- intermetallic NbCo2Ni (P4/mmm): MACE-MPA-0 (machine-learned potential) volume of the unit cell (Z = 1) 49.00 Å³
- magnesium lead tin telluride MgPb2SnTe4 (P2/m): MACE-MPA-0 (machine-learned potential) volume of the unit cell (8 atoms) 261.1 Å³, volume per atom 32.64 Å³
- Cu2GaScO4 (P-3m1): vdW-DF-cx volume of the unit cell (8 atoms) 95.44 Å³
- cesium yttrium oxide CsYO2 (R-3m): r2SCAN+rVV10 volume of the unit cell (hexagonal axes, 12 atoms) 219.0 Å³, volume per atom 18.25 Å³
- ZnInGaSe4 (I-4): WC volume of the unit cell (14 atoms) 348.4 Å³, volume per atom 24.89 Å³
- rubidium lithium bromide RbLi4Br5 (P21): DFT-PBE volume of the unit cell 591.6 Å³, number of atoms in the cell 20
- chromium tantalum nitride CrTaN2 (P63/mmc): DFT-r2SCAN volume of the unit cell 78.40 Å³, number of atoms in the cell 8
- CdGa2S4 (Fd-3m): DFT-PBEsol volume of the unit cell 1114 Å³, number of formula units Z 8
- hafnium phosphide Hf7P4 (C2/m): DFT-r2SCAN volume of the unit cell (44 atoms) 784.5 Å³
- gamma-Bi2Sn2O7: DFT-HSE06 volume of the unit cell 1191 Å³, number of formula units Z 8
- titanium vanadium carbide Ti3VC4 (Pm-3m): PET-OMAD-S (machine-learned potential) volume of the unit cell 76.74 Å³, number of formula units Z 1
- WMoC2 (Imm2): PET-OMAD-S (machine-learned potential) volume of the unit cell (8 atoms) 81.94 Å³
- cesium mercury fluoride Cs3Hg4F13 (I4/mmm): DFT-r2SCAN volume of the unit cell (Z = 2) 701.6 Å³
- XeICl (P21/c): r2SCAN+rVV10 volume of the unit cell (Z = 4) 528.7 Å³
- Al2PAs (I-42d): MS-PBEl volume of the unit cell (16 atoms) 352.7 Å³
- Cu4Al4Se7S (Imm2): PET-MAD-S 1.6 (machine-learned potential) volume of the unit cell 676.3 Å³, number of formula units Z 2
- barium aluminum oxide Ba3Al4O9 (P-31c): DFT-r2SCAN volume of the unit cell (Z = 2) 552.6 Å³
- CsNa2Ni2F7 (I4/mmm): PBE+U volume of the unit cell (24 atoms) 341.0 Å³
- Th4N4BrF3 (I4mm): PET-MAD-S 1.6 (machine-learned potential) volume of the unit cell 425.7 Å³, number of formula units Z 2
- antifluorite Li2S (Fm-3m): DFT-PBEsol volume of the unit cell 180.8 Å³, number of formula units Z 4
- Na3Ti2O2(PO4)2F (Fmm2): DFT-r2SCAN volume of the unit cell (Z = 4) 872.6 Å³, volume per atom 12.12 Å³
- cristobalite-type BAsO4 (I-4): DFT-r2SCAN volume of the unit cell (Z = 2) 137.1 Å³
- hafnium vanadium tantalum silicide Hf4VTa5Si6 (P3): PET-OMAD-S (machine-learned potential) volume of the unit cell 260.3 Å³, number of atoms in the cell 16, volume per atom 16.27 Å³
- mercury lead sulfide HgPbS2 (P-4m2): DFT (LDA) volume of the unit cell 114.7 Å³, number of atoms in the cell 4